DFT results

CaO6V2 [P-31m]; DFT (r2SCAN); stiffness matrix element C11: 260 GPa; stiffness matrix element C12: 142 GPa; stiffness matrix element C13: 66.6 GPa; stiffness matrix element C33: 132 GPa; stiffness matrix element C44: 44.0 GPa; stiffness matrix element C15: 27.3 GPa
(HCl)(HI) [Cm]; r²SCAN+rVV10; average electron effective mass: 0.69 m_e
AsClHg3S4 [P63mc]; DFT (r2SCAN); E_hull: 11 meV per atom; atomization energy per atom: 2.26 eV per atom; density: 6.17 g/cm^3; formation energy E_f calculated with spin–orbit coupling (SOC): -0.334 eV per atom
Bi2Cu2O5 [C2/c]; r²SCAN+rVV10; volume: 13 Å³/atom
AcO4W [C2/c]; hybrid DFT (HSE06); theoretical bandgap energy: 1.4 eV
HfS2 [Fd-3m], holes in the valence band; r²SCAN + spin-orbit coupling (remark: The undoped crystal's own electrons and holes change the coefficient by 10 μV/K or more up to 10¹⁸ per cm³ at 900 K, and the second set's often at heavier doping and lower temperature too. Those values hang on the gap, and on giving electrons and holes the same relaxation time. r2SCAN usually makes a gap too narrow. HSE06 gives these bands a gap of 1.37 eV); Seebeck coefficient α for a doping density of 1e+18/cm³ at 900 K: 312 uV/K; Seebeck coefficient α for a doping density of 1e+19/cm³ at 900 K: 520 uV/K; Seebeck coefficient α for a doping density of 1e+20/cm³ at 900 K: 333 uV/K; Seebeck coefficient α for a doping density of 1e+21/cm³ at 900 K: 161 uV/K
Sc2Ni3Si4 [Cmce]; DFT (r2SCAN); reflectivity at 450 nm: 45 %; reflectivity at 550 nm: 48 %; reflectivity at 633 nm: 52 %; reflectivity at 650 nm: 52 %
a-InGaZnO4, N interstitial (N_i), arithmetic mean over sites; hybrid DFT (HSE06) (remark: this method missed its lab check; a learned potential made the glass); vertical trap level above the valence band edge for q = 0 → +1: 0.44 eV; unrelaxed charge transition level, energy below E_CBM, 0 → +1 in the 0 geometry: 2.26 eV; vertical trap level above the valence band edge for q = -1 → 0: 0.74 eV; unrelaxed charge transition level, energy below E_CBM, -1 → 0 in the -1 geometry: 1.93 eV; vertical trap level above the valence band edge for q = -2 → -1: 0.76 eV; unrelaxed charge transition level, energy below E_CBM, -2 → -1 in the -2 geometry: 1.91 eV
HfNbTa [I4mm]; DFT (LDA); ΔHf: 0.0 eV per atom
Ge4NiPd3 [Pm]; DFT (r2SCAN); abs. cross section per particle volume (small sphere in water, 400–700 nm): 14 μm²/μm³; abs. cross section per particle volume (small sphere in water, 700–1350 nm): 5.5 μm²/μm³
CuPd2Zn5 [I4/mmm]; DFT (r2SCAN); orbital-resolved DOS at EF for Pd 4d (eV⁻¹ per Pd atom): 0.21; orbital-resolved DOS at EF for Cu 3d (eV⁻¹ per Cu atom): 0.071; orbital-resolved DOS at EF for Zn 3d (eV⁻¹ per Zn atom): 0.007
Cu5PdS4 [Pmmn]; DFT (r2SCAN); hyperbolic window width: 0.00 eV; average interband dielectric loss factor ε″ over the 800–2500 nm band: 20
Cs(110)/hexagonal MoTe2(0001) interface; r²SCAN+rVV10 (remark: this method failed a lab check: work of separation); interfacial work of separation: 0.499 J m⁻²
K2Pb2SeTe2 [C2/m]; r²SCAN+rVV10; E_hull: 94 meV per atom; atomization energy per atom: 3.02 eV per atom; density: 5.02 g/cm^3; formation energy E_f calculated with spin–orbit coupling (SOC): -0.728 eV per atom
AlH6KLiNa [F-43m]; r²SCAN+D3(BJ)-ATM; ΔHf: -0.3 eV per atom
TaMoC [P3m1]; DFT (r2SCAN); CIELAB lightness: 77; colour parameter a*: 3; CIE 1976 b* coordinate: 2; CIELAB chroma C*: 4